First-principles data

crystal & symmetry & functional & cell volume V (Z = 4) [Å³] & volume per atom [Å³] \\
\hline
YAsS & Pnma & r2SCAN+rVV10 & 247.0 & 20.58 \\